{"compound": "tellurium tetrafluoride", "space_group": "P212121", "method": "diffusion Monte Carlo on cohesion (with LDA's fixed nodes, against r²SCAN+rVV10)", "cohesive energy correction ΔE_coh from diffusion quantum Monte Carlo [eV per atom]": -0.27}
{"compound": "Al2S2Se", "space_group": "Cc", "method": "diffusion Monte Carlo on cohesion (with LDA's fixed nodes, against r²SCAN+rVV10)", "cohesive energy correction ΔE_coh from diffusion quantum Monte Carlo [eV per atom]": -0.12}